compound	symmetry	case	method	remark	result
NbTi3C2N2	I4/mmm	-	PBEsol	-	E<sub>form</sub> -1.35 eV per atom
2D heterostructure PbBi<sub>2</sub>Te<sub>4</sub>/antimonene	-	-	r2SCAN+rVV10 with HSE06 band edges	unreliable, as it has next to no gap; this method failed a lab check: barrier for holes	valence band step from the top layer to the bottom layer 0.616 eV
Nb<sub>4</sub>NiSi	P4/mcc, no. 124	-	r2SCAN	-	density of states at the Fermi level 0.86 per eV per atom
Bi<sub>4</sub>V<sub>2</sub>O<sub>11</sub>	P-1, no. 2	Pb incorporated on the Bi sublattice (Pb<sub>Bi</sub>), 2i site at (0.26, 0.09, 0.35)	DD-RSH-CAM	-	E(+/-) - E<sub>VBM</sub> 1.55 eV; E<sub>CBM</sub> - E(+/-) 2.50 eV
CaIrGaSn	Cmc2<sub>1</sub>, no. 36	-	r2SCAN	-	NN Ir–Ga separation 2.61 Å; NN Ir–Sn separation 2.68 Å; NN Ca–Ir separation 2.99 Å
Ba<sub>2</sub>SmMoO<sub>6</sub>	P-1, no. 2	-	r2SCAN+U and HSE06	-	highest longitudinal-optic (LO) polar mode frequency 740 1/cm
Fe2CuGe2	Pmma	(001) surface, ending in half a plane of Cu over Fe	r2SCAN	-	workfunction 4.43 eV
Y2ScN2Cl	P63/mmc	start: r²SCAN	G0W0 from r2SCAN	-	excited-electron lifetime at 2 eV from one-shot GW 3.3 fs; electron λ<sub>inel</sub> (2 eV, G₀W₀) 1.2 nm; electron λ<sub>inel</sub> (5 eV, G₀W₀) 0.3 nm
BaSe<sub>3</sub>	Cmcm, no. 63	-	r2SCAN+rVV10	-	DOS effective mass m<sub>d</sub>* of the conduction band 0.25 m_0; conduction-band effective DOS at 300 K 3.1e+18 per cm³; energy difference between the first and second conduction bands 0.70 eV; effective mass of a hole (m*<sub>h</sub>) 0.40 m_0; density of states effective mass of holes 0.53 m_0; valence band effective density of states N<sub>v</sub> at 300 K 9.7e+18 per cm³
Cs<sub>3</sub>As<sub>5</sub>O<sub>9</sub>	P31m, no. 157	holes	HSE06 with spin–orbit coupling	-	thermopower at 300 K for a doping level of 1e+18 cm⁻³ 711 μV K⁻¹; thermopower at 300 K for a doping level of 1e+19 cm⁻³ 513 μV K⁻¹; thermopower at 300 K for a doping level of 1e+20 cm⁻³ 316 μV K⁻¹; thermopower at 300 K for a doping level of 1e+21 cm⁻³ 128 μV K⁻¹
CoNi<sub>3</sub>Si<sub>8</sub>	Pm-3m, no. 221	-	r2SCAN	-	theoretical density 4.98 g/cc; decomposition energy (negative if stable) -18 meV/atom; E<sub>coh</sub> per atom 5.07 eV per atom; N(E<sub>F</sub>) 0.14 per eV per atom
LuCuSi	P6<sub>3</sub>mc, no. 186	+3% isotropic strain within the (0001) plane	mTASK	-	average DOS within approximately ±0.2 eV of the Fermi level 0.109 states/eV per atom
PtCo<sub>5</sub>Al<sub>6</sub>	Cmmm, no. 65	2 GPa	EAM (force field)	-	V/N 13.1 Å³/atom
Rb<sub>6</sub>AlSb<sub>3</sub>	P2<sub>1</sub>/m, no. 11	T/K = 300	r2SCAN+rVV10	-	lattice contribution to the thermal conductivity parallel to a 0.34 W m⁻¹ K⁻¹; lattice thermal conductivity along the b axis 0.43 W m⁻¹ K⁻¹; phonon thermal conductivity parallel to c 0.36 W m⁻¹ K⁻¹
ZrTa<sub>2</sub>Mn<sub>3</sub>	P4/mmm, no. 123	-	r2SCAN	-	calculated VBM–CBM gap 0.00 eV
InGaAsP	P-4m2, no. 115	uniaxially strained by +0.75% along [001]	PBEsol	-	V/N 24.0 Å³/atom
Pb2HgO2I2	C2/m	-	r2SCAN+rVV10	-	average self-force constant of Pb 85 N/m; average self-force constant of Hg 174 N/m; average self-force constant of O 127 N/m; average self-force constant of I 41 N/m
LiMnTeO<sub>6</sub>	P312, no. 149	-	r2SCAN	-	E<sub>form</sub> -1.42 eV per atom
Sc<sub>5</sub>Nb<sub>3</sub>Fe<sub>6</sub>Be<sub>9</sub>Al	R3m, no. 160	-	r2SCAN	-	bulk elastic modulus 110 GPa
Bi3SbTe6	R-3m	-	HSE06 with spin–orbit coupling	-	largest principal hole effective mass 0.31 m_0; density of states effective mass of holes 0.65 m_0; valence band effective density of states N<sub>v</sub> at 300 K 1.3e+19 per cm³
NbVW14	Cmmm	-	r2SCAN	-	average QTAIM charge of Nb 0.79 e; average QTAIM charge of V 0.87 e; average QTAIM charge of W -0.12 e
3R-AgAlO<sub>2</sub>	-	sheared by +3% between the [0001] and [11-20] axes	SG4	-	E(ε) − E(0) 0.534 meV/atom; shear stress τ 0.515 GPa
Zn2Pt3O8	C2/m	-	r2SCAN	-	highest longitudinal-optic (LO) polar mode frequency 699 1/cm
Li4P2O8·4H2O	P21/c	-	r2SCAN	has imaginary modes; without LO-TO splitting	top zone-centre optical mode 3699 1/cm